| Compound | Symmetry | Functional | Result |
|---|---|---|---|
| Nb3Au | Pm-3n | r2SCAN | density ρ 11.12 g/cm³; formation energy ΔEcp relative to the most competing phases 6 meV atom⁻¹; cohesive energy per atom 5.81 eV per atom; DOS at the Fermi level 1.39 per eV per atom |
| tetragonal TiPb3O6 | P4bm | r2SCAN | density ρ 8.53 g/cm³; formation energy ΔEcp relative to the most competing phases 40 meV atom⁻¹; cohesive energy per atom 4.80 eV per atom |
| tetragonal AlInAg2Te4 | I-4 | r²SCAN+rVV10 | density ρ 5.66 g/cm³; formation energy ΔEcp relative to the most competing phases 0 meV atom⁻¹; cohesive energy per atom 3.20 eV per atom |
| monoclinic La4O4Te3Br4 | P2 | r²SCAN+rVV10 | density ρ 5.33 g/cm³; formation energy ΔEcp relative to the most competing phases 57 meV atom⁻¹; cohesive energy per atom 5.39 eV per atom |
| hexagonal Zn2LiNaP2 | P63mc | r²SCAN+rVV10 | density ρ 3.32 g/cm³; formation energy ΔEcp relative to the most competing phases 62 meV atom⁻¹; cohesive energy per atom 2.73 eV per atom |
| Ba2ZrSi2O8 | P4bm | r2SCAN | density ρ 4.60 g/cm³; formation energy ΔEcp relative to the most competing phases 25 meV atom⁻¹; cohesive energy per atom 6.55 eV per atom |
| orthorhombic In2CoCa | Cmcm | r2SCAN | density ρ 6.15 g/cm³; formation energy ΔEcp relative to the most competing phases 215 meV atom⁻¹; cohesive energy per atom 3.13 eV per atom; DOS at the Fermi level 0.50 per eV per atom |
| MnFeGe | P-3m1 | r2SCAN | density ρ 7.74 g/cm³; formation energy ΔEcp relative to the most competing phases 97 meV atom⁻¹; cohesive energy per atom 3.98 eV per atom; DOS at the Fermi level 0.57 per eV per atom |